Calculated properties

tetragonal Ta$_{3}$IrRh$_{2}$(1 0 1) surface in P4/mmm, no. 123, 8.3 Å film by r²SCAN → mean density of states in a window of roughly ±0.2 eV centred on E$_{F}$ 0.889 states/eV per atom
ZrHf2W in P4/mmm, on the lattice of ZrTi2W by r²SCAN → mean density of states in a window of roughly ±0.2 eV centred on E$_{F}$ 1.227 states/eV per atom, average Fermi velocity 4.436 10⁵ m/s, polarization-averaged intraband plasma energy 6.618 eV, intraband plasma frequency ω$_{p}$ (E ∥ ab) 7.193 eV, Drude plasma energy ħω_p along the c axis 5.282 eV, direction-averaged ρλ 5.723 10⁻¹⁶ Ω m²
Mn4GeS8, (001) film, about 14 Å thick (on the ordered crystal's own axes), with O for the outermost S by GGA-PBEsol → mean density of states in a window of roughly ±0.2 eV centred on E$_{F}$ 0.317 states/eV per atom, spin polarization near E$_{F}$ 24.99 %, largest local spin magnetic moment μ$_{spin}$ 3.357 μB
IrGe in P4/nmm, on the lattice of NiGe by r²SCAN → mean density of states in a window of roughly ±0.2 eV centred on E$_{F}$ 0.665 states/eV per atom, average Fermi velocity 4.710 10⁵ m/s, polarization-averaged intraband plasma energy 6.175 eV, intraband plasma frequency ω$_{p}$ (E ∥ ab) 6.633 eV, Drude plasma energy ħω_p along the c axis 5.137 eV, direction-averaged ρλ 7.573 10⁻¹⁶ Ω m²
tetragonal Co$_{2}$MnAl in P4/mmm, no. 123 by LAK → mean density of states in a window of roughly ±0.2 eV centred on E$_{F}$ 0.592 states/eV per atom, average Fermi velocity 2.346 10⁵ m/s, spin polarization near E$_{F}$ 12.54 %, largest local spin magnetic moment μ$_{spin}$ 3.082 μB
LaAuGe in P-6m2 by LDA (VWN) → mean density of states in a window of roughly ±0.2 eV centred on E$_{F}$ 0.702 states/eV per atom, average Fermi velocity 3.101 10⁵ m/s
tetragonal La$_{2}$PdCu in P4/mmm, no. 123 by r2SCAN+rVV10 → mean density of states in a window of roughly ±0.2 eV centred on E$_{F}$ 0.845 states/eV per atom, average Fermi velocity 4.452 10⁵ m/s
WMn2Al in Fm-3m, (110) surface, 4.1 Å film by LDA → mean density of states in a window of roughly ±0.2 eV centred on E$_{F}$ 1.039 states/eV per atom, spin polarization near E$_{F}$ -18.10 %, largest local spin magnetic moment μ$_{spin}$ 1.661 μB
cubic Ca$_{4}$Au in Pm$\bar{3}$m, no. 221 by GGA-PBEsol → mean density of states in a window of roughly ±0.2 eV centred on E$_{F}$ 1.033 states/eV per atom
orthorhombic Ti$_{2}$WPd$_{3}$Ge$_{3}$ in Amm2, no. 38 by HSE03 → mean density of states in a window of roughly ±0.2 eV centred on E$_{F}$ 0.543 states/eV per atom
tetragonal Ir$_{4}$AgGa$_{3}$ in P4/mmm, no. 123 by r²SCAN (remark: doubtful) → mean density of states in a window of roughly ±0.2 eV centred on E$_{F}$ 0.305 states/eV per atom
Zr5CN4 in P-6m2 by GGA-PBEsol → mean density of states in a window of roughly ±0.2 eV centred on E$_{F}$ 0.633 states/eV per atom, arithmetic mean of the Voigt and Reuss shear moduli 87.86 GPa, E$_{VRH}$ 233.8 GPa, C11 423.2 GPa, C12 140.8 GPa, C13 80.86 GPa
trigonal MgLaPt$_{2}$Al$_{2}$ in P$\bar{3}$m1, no. 164 by SCAN+rVV10 → mean density of states in a window of roughly ±0.2 eV centred on E$_{F}$ 0.502 states/eV per atom
rhombohedral Mn$_{3}$Fe$_{2}$Co$_{2}$(11$\bar{2}$0) surface in R3m, no. 160, 6.0 Å film by r²SCAN → mean density of states in a window of roughly ±0.2 eV centred on E$_{F}$ 0.925 states/eV per atom, spin polarization near E$_{F}$ -6.63 %, largest local spin magnetic moment μ$_{spin}$ 3.835 μB
rhombohedral ordered Cd$_{0.25}$Zn$_{0.75}$Se$_{0.5}$Te$_{0.5}$ in R3m, no. 160 by r²SCAN → mean density of states in a window of roughly ±0.2 eV centred on E$_{F}$ 0.274 states/eV per atom
Al4N3As in R-3m by r²SCAN → mean density of states in a window of roughly ±0.2 eV centred on E$_{F}$ 0.131 states/eV per atom